DFT results

With r²SCAN, we obtain for Zr4Ti4CuAg3 [I4mm] a cell volume V (24 atoms) of 448.7 Å³.
With LDA, we obtain for Pt2CuZn5 [I4/mmm, No. 139] a unit cell volume of 210.9 Å³ and a number of formula units Z of 2.
Calculations on GeSb2S4 [R-3m] with rVV10 yield a unit cell volume (hexagonal axes, 21 atoms) of 503.7 Å³ and a volume per atom of 23.99 Å³.
With r²SCAN, we obtain for AlB2-type YB2 [P6/mmm] a unit-cell volume (Z = 1) of 36.44 Å³.
Calculations on Zr3SiO8 [R-3m] with MACE-MPA-0 (machine-learned potential) yield a unit cell volume (hexagonal axes) of 380.9 Å³, a number of atoms in the cell of 36 and a volume per atom of 10.58 Å³.
Calculations on LaHfSbO5 [P21/c] with r2SCAN+rVV10 yield a unit cell volume of 957.4 Å³ and a number of formula units Z of 8.
Calculations on Na2MnIrO6 [R3, No. 146] with r²SCAN yield a unit cell volume (hexagonal axes, 30 atoms) of 353.1 Å³ and a volume per atom of 11.77 Å³.
With SevenNet-l3i5 (machine-learned potential), we obtain for rutile NiF2 [P42/mnm] a cell volume V (6 atoms) of 68.96 Å³.